Q: What does HISS give for FePdS2 in P-6m2 (remark: another spin order may be lower)?
A: The total spin moment per formula unit is 3.13 μB.

Q: What does r2SCAN meta-GGA give for Ba₂IrN₂ in I4/mmm, #139?
A: The total spin moment per formula unit is 0.66 μB.

Task: estimate the r2SCAN meta-GGA result for RhSr in P6₃/mmc, #194.
Answer: total spin moment per formula unit 0.00 μB

Q: What does DFT-LDA give for AlTiZr₂ in Fm3̄m, #225?
A: The total spin moment per formula unit is 1.06 μB.

Task: estimate the r2SCAN meta-GGA result for Co₈Si in I4/mmm, #139.
Answer: total spin moment per formula unit 13.85 μB

Q: What does r²SCAN+U give for F₆Fe₂Li in P2₁, #4?
A: The total spin moment per formula unit is 0.00 μB.

Task: estimate the r2SCAN meta-GGA result for CsF₇Fe₂ in I4/mcm, #140.
Answer: total spin moment per formula unit 0.00 μB

Task: estimate the r²SCAN+U+rVV10 result for AsCoCuO₅ in C2/m, #12.
Answer: total spin moment per formula unit 0.00 μB

Task: estimate the r2SCAN meta-GGA result for HfMoS₆Ta in R3, #146 (remark: another spin order may be lower).
Answer: total spin moment per formula unit 2.98 μB

Q: What does r2SCAN meta-GGA give for Ru₅S₂Se₁₀Zn₂ in Pmn2₁, #31?
A: The total spin moment per formula unit is 0.00 μB.

Q: What does r2SCAN meta-GGA give for ErGe₄Ir₃Rh₃ in P6̄m2, #187 (remark: 4f moments left out)?
A: The total spin moment per formula unit is 0.00 μB.

Task: estimate the HSE06+D3 result for AlGaS₃ in Cmc2₁, #36.
Answer: total spin moment per formula unit 0.00 μB

Q: What does r2SCAN meta-GGA give for Mg₃O₁₁S₂Te in P1, #1?
A: The total spin moment per formula unit is 0.00 μB.

Task: estimate the r²SCAN+rVV10 result for K2EuBr4 in Pbam.
Answer: total spin moment per formula unit 7.0 μB

Task: estimate the r2SCAN meta-GGA result for I₅La₄Pb in C2/m, #12.
Answer: total spin moment per formula unit 0.00 μB

Q: What does DFT (PBE) give for AuBa₃I₃O₂ in R32, #155?
A: The total spin moment per formula unit is 0.00 μB.

Q: What does r2SCAN meta-GGA give for Si₄W₃ in I4/mmm, #139?
A: The total spin moment per formula unit is 0.00 μB.

Task: estimate the r²SCAN-L result for Ba₂O₆SbV in Fm3̄m, #225 (remark: another spin order may be lower).
Answer: total spin moment per formula unit 2.0 μB

Task: estimate the r2SCAN meta-GGA result for chalcopyrite BeGeN₂.
Answer: total spin moment per formula unit 0.00 μB

Task: estimate the r2SCAN meta-GGA result for CuF₆GaK in C2, #5 (remark: another spin order may be lower).
Answer: total spin moment per formula unit 1.00 μB

Task: estimate the r2SCAN meta-GGA result for Fe₃InTe₃ in P2₁/m, #11 (remark: the magnetic order is undecided).
Answer: total spin moment per formula unit 9.04 μB

Task: estimate the HSE06+D3 result for AgIn₃P₂Te₂ in P4̄m2, #115.
Answer: total spin moment per formula unit 0.00 μB

Task: estimate the HSE06 hybrid DFT result for CLi₂O₃ in Cmc2₁, #36.
Answer: total spin moment per formula unit 0.00 μB

Q: What does DFT-LDA give for Al₄CoNi₂W in P4/mmm, #123 (remark: another spin order may be lower)?
A: The total spin moment per formula unit is 0.78 μB.